Computed values

CsCl-type NdHg(100) on a tetragonal Cu₂CdSiTe₄(001) substrate by r2SCAN+rVV10 with HSE06 band edges (remark: this method failed a lab check: a barrier's change between two metals on one substrate; 4f levels left out) -> n-type Schottky barrier height 0.672 eV, p-type Schottky barrier height 0.468 eV
cubic LaTe(100) on a cubic GaN(100) substrate by r2SCAN+rVV10 with HSE06 band edges (remark: this method failed a lab check: a barrier's change between two metals on one substrate) -> n-type Schottky barrier height 1.48 eV, p-type Schottky barrier height 1.53 eV
orthorhombic CoGe₂(110) on a trigonal MgCl₂(0001) substrate by r2SCAN+rVV10 with HSE06 band edges (remark: this method failed a lab check: a barrier's change between two metals on one substrate) -> n-type Schottky barrier height 2.38 eV, p-type Schottky barrier height 4.62 eV
B2 YAg(110) on a spinel ZnRh₂O₄(110) substrate by r2SCAN+rVV10 with HSE06 band edges (remark: this method failed a lab check: a barrier's change between two metals on one substrate) -> n-type Schottky barrier height 0.945 eV, p-type Schottky barrier height 1.99 eV